{"formula": "Zn2YGe", "sg": "P4/mmm", "case": "(001) in-plane biaxial strain of +1.6%", "xc": "GGA-PBEsol", "DOS within ~0.2 eV of E_F [states/eV per atom]": 0.294, "⟨v_F⟩ [10⁵ m/s]": 8.844, "strain energy per atom [meV atom⁻¹]": 5.419, "⟨σ_∥⟩ (tension positive) [GPa]": 2.943}
{"formula": "Ca2Ir2In3Al", "sg": "Cm", "xc": "r²SCAN", "reflection dip wavelength λ_dip [nm]": 450, "reflectivity at the dip wavelength [%]": 46}
{"formula": "ZrSc3", "sg": "P63/mmc", "xc": "r²SCAN", "interband ε_2 at 0.5 eV": 55, "interband ε_2 at 0.75 eV": 28, "interband ε_2 at 1 eV": 24, "interband ε_2 at 1.25 eV": 26, "interband ε_2 at 1.5 eV": 24, "interband ε_2 at 2 eV": 24}
{"formula": "full-Heusler AlVFe2", "xc": "r²SCAN", "shear modulus of elasticity [GPa]": 164, "modulus of elasticity [GPa]": 400, "ν": 0.22, "density [g/cm^3]": 6.96, "bulk modulus of elasticity [GPa]": 239, "universal anisotropic index": 0.00}
{"formula": "BaAu3In4", "sg": "P4/mmm", "xc": "r²SCAN", "Ba 5d partial density of states at the Fermi level per eV per Ba atom": 0.43, "Au 5d partial density of states at the Fermi level per eV per Au atom": 0.074, "In 5s partial density of states at the Fermi level per eV per In atom": 0.067, "In 5p partial density of states at the Fermi level per eV per In atom": 0.42}
{"formula": "SnMnF6", "sg": "R-3", "xc": "r2SCAN + spin-orbit coupling", "magnetocrystalline anisotropy energy per unit volume [MJ/m³]": 0.013, "magnetic anisotropy ΔE [meV per magnetic atom]": 0.0094}
{"formula": "W2MoN6", "sg": "C222", "xc": "r2SCAN+D3(BJ)", "atomic volume [Å³/atom]": 20.5}
{"formula": "ordered K0.25Li0.75CaCl3", "sg": "Im-3", "xc": "r2SCAN+rVV10", "distance to the convex hull [meV atom⁻¹]": 52, "cohesive energy of the solid [eV atom⁻¹]": 4.03, "density [g/cm^3]": 2.15}
{"formula": "Sn6Au4K", "sg": "Fddd", "xc": "r²SCAN", "plasma frequency [eV]": 3.59, "RMS Fermi velocity [×10⁵ m/s]": 6.44, "ρλ [×10⁻¹⁶ Ω m²]": 26.8, "minimum plasma frequency [eV]": 2.29, "maximum plasma frequency [eV]": 4.11, "product of resistivity and electron mean free path along the most favourable axis [×10⁻¹⁶ Ω m²]": 20.0}
{"formula": "CsSbF6 (cesium hexafluoroantimonate)", "sg": "R-3", "case": "interstitial fluorine (F(i))", "xc": "r2SCAN with HSE06 band edges", "(+1/0) thermodynamic transition level above the valence band edge [eV]": 1.44, "(+1/0) thermodynamic transition level below the conduction band edge [eV]": 6.41, "(0/-1) thermodynamic transition level above the valence band edge [eV]": 3.50, "(0/-1) thermodynamic transition level below the conduction band edge [eV]": 4.36}
{"formula": "PtNi8LaCa2", "sg": "R-3m", "xc": "r²SCAN", "μ_0M [T]": 0.15, "spin polarization ratio at the Fermi level [%]": -43}
{"formula": "Sr3LaFe4Zn4As8", "sg": "P4mm", "case": "double counting: fixed, bands: r2scan, kelvin: 600", "xc": "r2SCAN+DMFT at 600 K with a fixed double counting", "spectral weight on magnetic ions normalised to the total at the poorer edge of the DMFT energy gap, assigned 0 if there is no gap or a broad band sets it [%]": 0.00}
{"formula": "TiSc3Ag3Se8", "sg": "R-3m", "xc": "r²SCAN", "average electron effective mass [m_0]": 1.60}
{"formula": "Sr2Cu2NpS5", "sg": "C2/m", "xc": "r²SCAN", "distance to the convex hull [meV atom⁻¹]": 0.0, "cohesive energy of the solid [eV atom⁻¹]": 4.74, "density [g/cm^3]": 5.35, "SOC-corrected formation energy [eV atom⁻¹]": -1.683}
{"formula": "Mo4CoK4O15", "sg": "P-1", "xc": "r2SCAN+U", "distance to the convex hull [meV atom⁻¹]": 0.0, "density [g/cm^3]": 3.72}
{"formula": "P2Se5 (phosphorus pentaselenide)", "sg": "P21/c", "xc": "HSE", "N_v*K* for holes (HSE06)": 2.1, "smallest eigenvalue of the HSE06 hole effective mass tensor [m_0]": 1.04, "maximum effective mass of holes over all directions with the HSE06 hybrid functional [m_0]": 11.08, "HSE06 minimum direct VB1–VB2 splitting near the VBM [eV]": 0.00, "assured valence-band Fermi surface complexity factor N_v*K* from HSE06": 2.1, "assured m*_DOS,h (HSE06) [m_0]": 4.01}